Computed values

Q: What does r2SCAN+rVV10 give for TaSe2I2 in bilayer form?
A: The out-of-plane interlayer stiffness is 36.1 GPa/nm, the interlayer sliding stiffness is 8.39 GPa/nm and the gap between the layers' outermost nuclei is 2.63 angstrom.

Task: estimate the r2SCAN+rVV10 result for bilayer PdSe2.
Answer: out-of-plane interlayer stiffness 76.1 GPa/nm, interlayer sliding stiffness 26.6 GPa/nm and gap between the layers' outermost nuclei 2.421 angstrom

Task: estimate the r2SCAN+rVV10 result for AuAgCl4 in bilayer form (remark: this method failed a lab check: normal stiffness).
Answer: out-of-plane interlayer stiffness 47.0 GPa/nm

Q: What does r2SCAN+rVV10 give for bilayer ScPS4?
A: The out-of-plane interlayer stiffness is 42.0 GPa/nm, the interlayer sliding stiffness is 13.4 GPa/nm and the gap between the layers' outermost nuclei is 1.79 angstrom.

Task: estimate the r2SCAN+rVV10 result for rhombohedrally stacked bilayer MoS2.
Answer: out-of-plane interlayer stiffness 68.2 GPa/nm, interlayer sliding stiffness 24.2 GPa/nm and gap between the layers' outermost nuclei 3.11 angstrom